| compound | symmetry | case | method | remark | result | measured |
|---|---|---|---|---|---|---|
| monoclinic KZnCrO4F | C2/c | - | HSE06 hybrid DFT | - | calculated band-gap energy 3.84 eV | - |
| monoclinic Zr5N2 | C2/c | - | r2SCAN meta-GGA | - | ρph(300 K) along the best-conducting direction (r2SCAN) 80.98 micro-ohm cm | - |
| rocksalt scandium nitride | Fm-3m | - | Boltzmann equation in r²SCAN | - | off-diagonal fraction κOD/κL at 300 K (BTE, r2SCAN) 0.00 %; ratio of maximum to minimum directional lattice thermal conductivity at 300 K from the Boltzmann transport equation with the r2SCAN functional 1.00; r2SCAN BTE phonon thermal conductivity κph in the direction of poorest heat conduction at 300 K 39.38 W m-1 K-1; mean fractional phonon linewidth at T = 300 K from r²SCAN Boltzmann transport calculations 1.30 %; Tr(κL)/3 (r2SCAN, T = 300 K) 39.38 W m-1 K-1 | thermal conductivity = 27.9 W/(m K) (cubic) |
| orthorhombic Bi6Cr2O15(100) surface | Ccc2 | terminated by a half-occupied layer of O, with O beneath, from the bulk band edges | HSE06 hybrid DFT | - | E_vac − E_VBM 7.46 eV | - |
| monoclinic SrTiGeO5 | P2_1/c | - | r2SCAN meta-GGA | - | shear modulus 47.7 GPa; modulus of elasticity in tension 126 GPa; Poisson's ratio 0.32; calculated density 4.67 g/cc; bulk modulus under hydrostatic loading 109 GPa; universal elastic anisotropy (AU) 4.5 | - |
| orthorhombic Ca2AgBiS4 | Fmm2 | substitutional Sn impurity at the Bi site, at the chemical potential limit most favorable to the defect | r²SCAN with HSE06 band edges | - | defect formation energy E^f for a mid-gap Fermi level 0.42 eV | - |
| orthorhombic Ca2NiIrN2 | Pmmm | - | r2SCAN meta-GGA | - | N(EF) 0.38 per eV per atom | - |
| orthorhombic Pd5AgZn6 | Cmmm | - | r2SCAN meta-GGA | - | electric field gradient Vzz at Ag 6.77 ×10²¹ V/m²; electric field gradient asymmetry η at the silver nucleus 0.08 | - |
| Ca3AlP3 | Cmce | - | r2SCAN meta-GGA | - | rms displacement of Ca along the a axis at 298 K 0.104 Å; r.m.s. amplitude of vibration of calcium parallel to the b axis at 298 K 0.111 Å; square root of the c-axis mean-square displacement (MSD) of Ca at 298 K 0.100 Å; rms displacement of Al along the a axis at 298 K 0.089 Å; r.m.s. amplitude of vibration of aluminum parallel to the b axis at 298 K 0.087 Å; square root of the c-axis mean-square displacement (MSD) of Al at 298 K 0.091 Å | - |
| KNaGe2Br6 | C2/c | - | r²SCAN+rVV10 | - | energy above the convex hull 48 meV per atom; E_coh 2.97 eV per atom; calculated density 3.72 g/cc | - |
| tetragonal Mg6Ir2Zn | P4_2/mnm | - | r2SCAN meta-GGA | - | hyperbolic bandwidth 0.00 eV; average imaginary part of the interband relative permittivity (800–2500 nm) 51 | - |
| AgAuTeSe3 | P21/m | - | r²SCAN+rVV10 | - | onset of interband transitions 0.67 eV; percentage of solar radiation absorbed by an opaque slab 54 %; light transmittance τv of a 10 nm layer 28 %; hyperbolic bandwidth 0.00 eV; average imaginary part of the interband relative permittivity (800–2500 nm) 9.6 | - |
| tetragonal Y4SiS3 | I4/mmm | - | G0W0@r²SCAN | - | excited-electron lifetime at 2 eV from one-shot GW 6.1 fs; mean free path for inelastic scattering of 2 eV electrons at the G0W0 level 3.6 nm; mean free path for inelastic scattering of 5 eV electrons at the G0W0 level 0.9 nm; G0W0 hole lifetime at 2 eV 8.6 fs; inelastic mean free path (IMFP) of 2 eV holes from G₀W₀ 2.5 nm | - |
| cubic Ga8As7N | F-43m | - | r2SCAN meta-GGA | - | L* (CIELAB colour) 64; a* value 1; yellowness (b*) -6; C* 6 | - |
| half-Heusler MnCoSb(210) surface | F-43m | - | r2SCAN meta-GGA | - | workfunction 4.42 eV | - |
| monoclinic Na2Tm2B2TeO10 | P2_1/c | - | r2SCAN meta-GGA | - | Pugh ratio (K/G) 2.21; compressional wave velocity 5.64 km/s; transverse wave speed cT 3.00 km/s; mean sound speed 3.35 km/s; θD 440 K; minimum phonon thermal conductivity 1.3 W m-1 K-1 | - |
| monoclinic Sc2Pt3Cu2 | C2/m | - | r2SCAN meta-GGA | - | bulk modulus K 139 GPa | - |
| IrZn3 | Pmmn | - | r2SCAN meta-GGA | - | elastic stiffness constant C11 274 GPa; elastic stiffness constant C12 103 GPa; elastic stiffness constant C13 114 GPa; elastic stiffness constant C22 265 GPa; elastic stiffness constant C23 103 GPa; elastic stiffness constant C33 217 GPa | - |
| Cd (0001) coating on Pb-terminated tetragonal perovskite-structured PbTiO3 (100) | - | - | r²SCAN+rVV10 with HSE06 band edges | - | Schottky barrier Φn 0.97 eV | - |
| a-Ge42S38Te20 | - | - | r²SCAN+rVV10 | a learned potential made the glass; this method failed its lab check; its conductivities tend to be low | vibrational thermal conductivity at 600 K in the Allen–Feldman model 0.180 W m-1 K-1 | - |
| Ag2BeGeSe4 | I-4 | - | r2SCAN meta-GGA | - | cell volume per atom 23.0 Å³/atom | - |
| orthorhombic MnRu5Ga6 | Immm | - | r2SCAN meta-GGA | - | Ga 4p orbital occupancy per atom 2.1; barycentre of the filled part of the Ga 4p band referenced to the Fermi energy -4.13 eV | - |
| tetragonal BaRuCoAs2 | I-4m2 | - | MACE-MPA-0 (machine-learned potential) | - | min. optical phonon freq. at Γ (imag. as negative) 79.90 cm^-1 | - |
| trigonal BiMnInO6 | P-31c | - | r²SCAN+U | - | Weiss temperature θW -47 K | - |
| orthorhombic Sr2AuN | Cmcm | dilute Cu impurity | r2SCAN meta-GGA | it replaces Au; with a chemical potential of -0.93 eV for the replaced atom | heat of solution with respect to the pure elemental solute 0.56 eV | - |
| BaRh2(SeO3)4 | P2/c | - | r²SCAN shifted to the HSE06 gap | - | long-wavelength index of refraction 2.07; high-frequency dielectric constant 4.29; RI at 589 nm 2.14; double refraction at long wavelengths 0.104; optical birefringence at 589 nm 0.109; Abbe number 19 | - |
| BaPdBiSb | Cmcm | - | r²SCAN+rVV10 | - | size of the Pd NMR quadrupolar coupling CQ 34.0 MHz; highest ν_NQR(Pd) 9.47 MHz; electric field gradient Vzz at Bi -47.6 ×10²¹ V/m²; electric field gradient asymmetry η at the bismuth nucleus 0.05; size of the Bi NMR quadrupolar coupling CQ 485 MHz; highest ν_NQR(Bi) 80.9 MHz | - |
| 4H-tin disulfide | - | applied [1-100]–[11-20] shear of +0.75% | PET-OMat-S+D3(BJ) (machine-learned potential) | - | min. optical phonon freq. at Γ (imag. as negative) 27.37 cm^-1 | - |
| cubic YbSn3 | Pm-3m | - | r2SCAN meta-GGA | - | bulk modulus K 55 GPa | - |
| trigonal SrYPt2Zn2 | P-3m1 | - | BEEF-vdW | doubtful | DOS within ~0.2 eV of EF 0.589 states/eV per atom | - |
| monoclinic Cu4Ta3NbO12 | C2 | - | HSE06 hybrid DFT | - | maximum zone-centre phonon frequency ω_max of the modelled cell 944.0 cm^-1; mixing enthalpy with respect to C2/m CuNbO3 and C2/m CuTaO3 1.336 meV per atom | - |
| rhombohedral SrRhZnIn | R3m | - | r2SCAN meta-GGA | - | size of the In NMR quadrupolar coupling CQ 3.96 MHz; highest ν_NQR(In) 0.660 MHz | - |